We ran r2SCAN on O6 Pu1 Te2 (space group P21/c) and found that its magnetic moment on the plutonium atom is 3.55 μB.

We ran r2SCAN+U on Mn1 Np1 O6 Pb2 (space group P21/c) and found that its magnetic moment on the manganese atom is 4.10 μB and its magnetic moment on the neptunium atom is 1.37 μB.

When F6 K2 Mg1 Na1 (space group Fm-3m) is calculated with r2SCAN, the magnetic moment on the fluorine atom is 0.16 μB.

We ran r2SCAN on Cd1 O6 Os1 Pb2 (space group P21/c) and found that its magnetic moment on the osmium atom is 0.97 μB.

When Ac1 Cs2 Cu3 F12 (space group R-3m) is calculated with r2SCAN, the magnetic moment on the copper atom is 0.95 μB.

When Rb3YNp2Se6 (space group C2/m) is calculated with r2SCAN+rVV10, the magnetic moment on the neptunium atom is 3.75 μB.

We ran r2SCAN on Cr2 Gd1 Na1 O8 (space group I-4m2) and found that its magnetic moment on the gadolinium atom is 6.88 μB.

We ran r2SCAN on Co5PdS8 (space group F-43m) and found that its magnetic moment on the palladium atom is -0.22 μB.

We ran r2SCAN on Fe3 Ir1 Pt6 (space group P21/m) and found that its magnetic moment on the iridium atom is 0.72 μB.

We ran r2SCAN+U on Ba2 O6 Pd1 Pu1 (space group R-3) and found that its magnetic moment on the palladium atom is 0.11 μB and its magnetic moment on the plutonium atom is 3.42 μB.

We ran r2SCAN+rVV10 on Ba6 Ga1 Pd2 (space group Fmmm) and found that its magnetic moment on the gallium atom is 0.13 μB.

We ran r2SCAN on Ir1 Ni15 Zn4 (space group P4/mmm) and found that its magnetic moment on the iridium atom is 0.73 μB.

When F6 In1 Sb1 V1 (space group P3) is calculated with r2SCAN+U+rVV10, the magnetic moment on the vanadium atom is 2.22 μB.

We ran r2SCAN on La2 Pd1 Sr1 (space group Cmcm) and found that its magnetic moment on the strontium atom is 0.06 μB and its magnetic moment on the lanthanum atom is 0.10 μB.

We ran r2SCAN on Mn3 Pt4 Rh1 (space group Cmmm) and found that its magnetic moment on the rhodium atom is 0.41 μB.

When La1 Ni1 P2 V1 (space group I-4m2) is calculated with r2SCAN, the magnetic moment on the lanthanum atom is 0.17 μB, the magnetic moment on the vanadium atom is 1.41 μB, the magnetic moment on the nickel atom is -0.04 μB and the magnetic moment on the phosphorus atom is -0.05 μB.

We ran r2SCAN+rVV10 on Pu2 Se6 Tl3 V1 (space group C2/m) and found that its magnetic moment on the plutonium atom is 4.68 μB and its magnetic moment on the vanadium atom is 2.29 μB.

We ran r2SCAN on Eu2PtSi3 (space group P6/mmm) and found that its magnetic moment on the platinum atom is -0.04 μB.

We ran r2SCAN+U on Cs1 F6 K1 W1 (space group P-31c) and found that its magnetic moment on the tungsten atom is 0.96 μB and its magnetic moment on the fluorine atom is 0.03 μB.

We ran r2SCAN on Be1 Cr4 Cu1 Se8 (space group F-43m) and found that its magnetic moment on the copper atom is -0.15 μB and its magnetic moment on the chromium atom is 2.87 μB.

When MnNpBr5 (space group C2/c) is calculated with r2SCAN+U, the magnetic moment on the manganese atom is 4.45 μB and the magnetic moment on the neptunium atom is 3.80 μB.

We ran r2SCAN on Cd1 Mg2 O6 Pu1 (space group R3) and found that its magnetic moment on the plutonium atom is 2.10 μB.

We ran r2SCAN on Ga1 N2 Pd1 Ti6 (space group Fm-3m) and found that its magnetic moment on the titanium atom is 0.18 μB and its magnetic moment on the palladium atom is 0.09 μB.

When Cl6 K1 U1 V1 (space group P-31c) is calculated with r2SCAN+U+rVV10, the magnetic moment on the uranium atom is 2.71 μB and the magnetic moment on the vanadium atom is 2.51 μB.